DFT results

PBEsol+DMFT gives Ru4TiO8 in C2/m an electronic heat capacity coefficient γ of 25.55 mJ/(mol K²). PBEsol+DMFT predicts that Cr4N in Cmmm (at a pressure of 2.5 GPa) has an electronic heat capacity coefficient γ of 20.225 mJ/(mol K²). r2SCAN+rVV10 predicts that glassy 80TeO2-20Li2O (mol%) (remark: a learned potential made the glass) has a vibrational entropy at 300 K of 2.78 k_B per atom and a zero-point energy of 63.4 meV/atom. r2SCAN, harmonic, at constant volume predicts that Zr2Sc2CsN5 in R-3m has a harmonic heat capacity at 298 K by r2SCAN of 196 J/(mol K). r2SCAN+rVV10 predicts that AlK3Cs6Sb4 in P63/mmc has a vibrational entropy (50 K) of 188 J/(mol K), a vibrational entropy (100 K) of 377 J/(mol K), a vibrational entropy (200 K) of 601 J/(mol K), a vibrational entropy (298 K) of 735 J/(mol K), a vibrational entropy (600 K) of 977 J/(mol K) and a vibrational entropy (1000 K) of 1155 J/(mol K). DFT-r2SCAN gives TiGeO4 in I-4m2 a mean linear thermal expansion coefficient at 300 K of 3.137 10⁻⁶/K, a mean Grüneisen parameter at 300 K of 0.717, a heat capacity at constant pressure at 300 K of 105.84 J/(mol K) and an entropy at 298.15 K of 88.62 J/(mol K). PBEsol+DMFT predicts that BaPbCoGe2 in I4mm has an electronic heat capacity coefficient γ of 9.515 mJ/(mol K²). r2SCAN+rVV10 gives glassy 31.6SiO2-29.4SrO-13Al2O3-26ZrO2 (mol%) (remark: a learned potential made the glass) a vibrational entropy at 300 K of 2.20 k_B per atom and a zero-point energy of 80.2 meV/atom. DFT-r2SCAN predicts that Ni10BaP6 in Cmce has an energy above hull of 5 meV/atom, a cohesive energy of 4.74 eV/atom, a states at Fermi level of 0.51 per eV per atom, an unenhanced Sommerfeld coefficient of 20.6 mJ/(mol K²) and a density of 6.74 g/cm³. DFT-r2SCAN gives In2Pd4Sr3 in C2/m an energy above hull of 11 meV/atom, a cohesive energy of 3.65 eV/atom, a states at Fermi level of 0.48 per eV per atom, an unenhanced Sommerfeld coefficient of 10.17 mJ/(mol K²) and a density of 6.74 g/cm³. DFT-r2SCAN predicts that CaMgAg2Au4 in R-3m has an energy above hull of 67 meV/atom, a cohesive energy of 3.31 eV/atom, a states at Fermi level of 0.31 per eV per atom, an unenhanced Sommerfeld coefficient of 5.92 mJ/(mol K²), a density of 11.74 g/cm³ and a formation energy with spin-orbit coupling of -0.396 eV/atom. r2SCAN+U gives CuSbTeO6 in P-31c an energy above hull of 104 meV/atom, a states at Fermi level of 0.05 per eV per atom, an unenhanced Sommerfeld coefficient of 1.08 mJ/(mol K²), a density of 6.11 g/cm³ and a formation energy with spin-orbit coupling of -1.148 eV/atom. r2SCAN+rVV10 predicts that Bi4ScY2La in P2/m has an energy above hull of 41 meV/atom, a cohesive energy of 4.49 eV/atom, a states at Fermi level of 0.12 per eV per atom, an unenhanced Sommerfeld coefficient of 2.32 mJ/(mol K²), a density of 7.90 g/cm³ and a formation energy with spin-orbit coupling of -1.055 eV/atom. DFT-r2SCAN gives Bi2ErO4Cl in P4/mmm a vibrational entropy (50 K) of 24.0 J/(mol K), a vibrational entropy (100 K) of 72.8 J/(mol K), a vibrational entropy (200 K) of 155.2 J/(mol K), a vibrational entropy (298 K) of 218.4 J/(mol K), a vibrational entropy (600 K) of 345.6 J/(mol K) and a vibrational entropy (1000 K) of 444.8 J/(mol K). r2SCAN+rVV10 predicts that AgTbTe2 in P-421m has a vibrational entropy (50 K) of 40.4 J/(mol K), a vibrational entropy (100 K) of 90.8 J/(mol K), a vibrational entropy (200 K) of 154.0 J/(mol K), a vibrational entropy (298 K) of 192.4 J/(mol K), a vibrational entropy (600 K) of 261.6 J/(mol K) and a vibrational entropy (1000 K) of 312.4 J/(mol K). DFT-r2SCAN predicts that Ti2CN in R-3m has an energy above hull of 8 meV/atom, a cohesive energy of 6.94 eV/atom, a states at Fermi level of 0.33 per eV per atom, an unenhanced Sommerfeld coefficient of 3.12 mJ/(mol K²) and a density of 5.16 g/cm³.